{"compound": "V2Si2O7", "space_group": "P-1", "method": "HSE06 hybrid DFT", "calculated energy gap [eV]": 3.24}
{"compound": "Hf3IrAl3Si2 (10-10) surface", "space_group": "P-62m", "system": "11.3 Å slab", "method": "r2SCAN+D3(BJ)", "surface energy γ [J m⁻²]": 1.91}
{"compound": "LaCuAu4Al2", "space_group": "R-3m", "method": "r2SCAN meta-GGA", "ħω_p [eV]": 5.19, "r.m.s. Fermi speed [×10⁵ m/s]": 7.62, "resistivity–mean free path product (ρλ) [×10⁻¹⁶ Ω m²]": 14.6, "ωp,min [eV]": 3.21, "largest principal plasma frequency [eV]": 5.94, "ρ × λ (best axis) [×10⁻¹⁶ Ω m²]": 11.5}
{"compound": "Rh4CuAl5", "space_group": "P4/mmm", "method": "r2SCAN meta-GGA", "shear modulus G [GPa]": 108, "Young's modulus [GPa]": 274, "Poisson ratio (ν)": 0.27, "calculated density [g/cm3]": 7.70, "bulk modulus under hydrostatic loading [GPa]": 196, "elastic anisotropy index Aᵁ": 0.12}
{"compound": "CaNiAs2", "space_group": "P4/nmm", "method": "r2SCAN meta-GGA", "magnitude of CQ(Ni) [MHz]": 6.94, "frequency of the uppermost Ni NQR line [MHz]": 3.47}
{"compound": "Rb3PbNp2O9", "space_group": "P-3m1", "method": "r2SCAN+U", "principal EFG component Vzz at the Pb site [×10²¹ V/m²]": -0.88, "EFG asymmetry parameter η at the Pb site": 0.00}
{"compound": "SrV(PO4)2", "space_group": "C2/m", "method": "r2SCAN+U and HSE06", "ion-clamped dielectric constant": 3.29, "lattice contribution to the permittivity ε_latt": 15.2, "refractive index": 1.81, "birefringence Δn": 0.146, "electronic zero-frequency reflectivity R(0)": 0.084, "electronic polarizability αe [Å³ per formula unit]": 15.7}
{"compound": "Fe4Si5O5(PO4)(P2O7)5", "space_group": "P1", "method": "r2SCAN+U", "remark": "the magnetic order is undecided", "net magnetization [μB/atom]": 0.02}